Calculated properties

We ran r²SCAN+rVV10 shifted to the HSE06 gap on LiPb2BrCl4 [C2/m] and found that its energy at which direct absorption first reaches 1 per micrometre is 4.22 eV, its calculated offset of the absorption onset above the band gap is 0.16 eV, its energy at which direct absorption first reaches 10 per micrometre is 4.55 eV, its direct optical absorption coefficient α at λ = 589 nm is 0.00 per μm and its η<sub>max</sub> of an ideal 0.5 μm thick solar cell (direct transitions only) is 0.0 %. When C20H20N4O6S2 [P-1] is calculated with r²SCAN+rVV10 shifted to the HSE06 gap, the energy at which direct absorption first reaches 1 per micrometre is 3.88 eV, the calculated offset of the absorption onset above the band gap is 0.04 eV, the energy at which direct absorption first reaches 10 per micrometre is 3.89 eV, the direct optical absorption coefficient α at λ = 589 nm is 0.00 per μm and the η<sub>max</sub> of an ideal 0.5 μm thick solar cell (direct transitions only) is 0.1 %. When MgAl2Si6O16 [P1] is calculated with r²SCAN shifted to the HSE06 gap, the energy at which direct absorption first reaches 1 per micrometre is 7.37 eV, the calculated offset of the absorption onset above the band gap is 1.00 eV, the energy at which direct absorption first reaches 10 per micrometre is 8.65 eV, the direct optical absorption coefficient α at λ = 589 nm is 0.00 per μm and the η<sub>max</sub> of an ideal 0.5 μm thick solar cell (direct transitions only) is 0.0 %. We ran r²SCAN shifted to the HSE06 gap on ScY<sub>3</sub>K<sub>4</sub>O<sub>8</sub> [R-3m, no. 166] and found that its energy at which direct absorption first reaches 1 per micrometre is 5.71 eV, its calculated offset of the absorption onset above the band gap is 0.23 eV, its energy at which direct absorption first reaches 10 per micrometre is 5.97 eV, its direct optical absorption coefficient α at λ = 589 nm is 0.00 per μm and its η<sub>max</sub> of an ideal 0.5 μm thick solar cell (direct transitions only) is 0.0 %.